Calculated properties

tetragonal intermetallic Y4Ni3Al16 in P4/mmm by DFT (r2SCAN) -> magnetic moment 0.00 μB per formula unit
rhombohedral nickel palladium fluoride NiPdF6 in R-3 by r²SCAN+U -> total magnetic moment 2.0 μB per formula unit
rhombohedral yttrium telluride Y3Te2 in R-3m by r²SCAN+rVV10 -> net moment per formula unit 0.00 μB
KY2MnO5 in Immm by r²SCAN+rVV10 (remark: other calculations of this phase find no net moment) -> net moment per formula unit 4.00 μB
monoclinic Cd2P2O7 in C2/m by r²SCAN+U -> total spin moment 0.00 μB per formula unit
tetragonal magnesium manganese oxide Mg2MnO3 in I4/mmm by DFT (r2SCAN) -> magnetic moment per formula unit 0.00 μB
tetragonal gallium zirconium niobium oxide GaZrNbO6 in I-4 by DFT (r2SCAN) -> net magnetic moment 0.00 μB/formula unit
monoclinic sodium thallium plutonium oxide Na2TlPuO6 in P21/c by DFT (r2SCAN) -> total magnetic moment per formula unit 0.00 μ_B